## RhNiF₄ (P1̄, no. 2)
r2SCAN+U and HSE06 results
highest polar longitudinal optical phonon frequency: 657 1/cm

## Ca₃Fe₂Se₆O₁₈ (R3̄c, no. 167)
r2SCAN+U and HSE06 results
highest polar longitudinal optical phonon frequency: 871 1/cm

## Cu₂La₂SrO₆ (I4/mmm, no. 139)
r2SCAN and HSE06 results
highest polar longitudinal optical phonon frequency: 683 1/cm

## IO2 (P21/c)
r2SCAN and r2SCAN+rVV10 results
highest polar longitudinal optical phonon frequency: 828 1/cm

## CaNiC₂O₆ (R3̄, no. 148)
r2SCAN+U and HSE06 results
highest polar longitudinal optical phonon frequency: 1574 1/cm

## CrAgP₂Se₆ (C2, no. 5)
r2SCAN+rVV10 and PBEsol+U results
highest polar longitudinal optical phonon frequency: 495 1/cm

## magnesium fluorosulfate (MgS₂O₆F₂) (P3̄, no. 147)
r2SCAN and r2SCAN+rVV10 results
highest polar longitudinal optical phonon frequency: 1371 1/cm

## Ca₂PdP₂O₈ (C2/m, no. 12)
DFT-r2SCAN results
highest polar longitudinal optical phonon frequency: 1180 1/cm